Mn₃Nb(PO₄)₆ [R3, #146] by DFT-r2SCAN → formation energy -2.23 eV per atom
YScZn₄ [C2/m, #12] by DFT-HSE06 → formation energy -0.24 eV per atom
Sc5N4 [R-3m] by DFT-r2SCAN → formation energy -1.94 eV per atom
Ni₈RhIr₂ [C2/m, #12] by DFT-r2SCAN → formation energy 0.01 eV per atom
BaCu₂Se₂ [I4/mmm, #139] by DFT-r2SCAN → formation energy -1.02 eV per atom
W₄Se₅Te₃ [P3m1, #156] by DFT-r2SCAN (remark: doubtful: it includes the strain energy of another functional's geometry) → formation energy -0.37 eV per atom
monoclinic GeP by PET-MAD (a learned potential that was trained on r2SCAN), at its own relaxed structure and not DFT's → formation energy -0.02 eV per atom; vs measured: formation enthalpy = -21 kJ/mol (298.15 K)
Sr₂Pt₄GaSn₃ [P4̄m2, #115] by DFT-r2SCAN → formation energy -0.85 eV per atom
La6LuScO2 [Fm-3m] by DFT-r2SCAN → formation energy -1.24 eV per atom
MgCdSSe [Cm] by DFT-HSE06 → formation energy -1.13 eV per atom
LaMo6Se8 [R-3] by DFT-r2SCAN → formation energy -0.89 eV per atom
Sr₆GeO₈ [Fm3̄m, #225] by vdW-DF (remark: doubtful: it includes the strain energy of another functional's geometry) → formation energy -2.86 eV per atom
AgBi₂SnSe₄ [P2/m, #10] by r2SCAN+rVV10 → formation energy -0.29 eV per atom
Pt₂F₇ [C2/c, #15] by r2SCAN+rVV10 → formation energy -1.36 eV per atom
CaRhAl₄Si₂ [P4/mmm, #123] by DFT-r2SCAN → formation energy -0.57 eV per atom
Rb₂GaAlF₆ [Fm3̄m, #225] by r2SCAN+rVV10 → formation energy -3.15 eV per atom
CsAgBr₂ [R3̄m, #166] by DFT-PBEsol → formation energy -1.08 eV per atom
Y₂Pd₄InGa₃ [P4̄m2, #115] by DFT-r2SCAN → formation energy -0.80 eV per atom
PdAuO₂ [R3̄m, #166] by DFT-r2SCAN → formation energy 0.10 eV per atom
CuGaSnSiO₆ [R3, #146] by DFT-r2SCAN → formation energy -1.89 eV per atom
Fe₃MgSn₂ [P6/mmm, #191] by DFT-r2SCAN (remark: doubtful) → formation energy 0.14 eV per atom
Ag8AuIn2 [C2/m] by DFT-r2SCAN → formation energy -0.04 eV per atom
BiPoO₄ [Cc, #9] by DFT-r2SCAN → formation energy -1.06 eV per atom
FeNb2O6 [P42/mnm] by r2SCAN+U → formation energy -2.69 eV per atom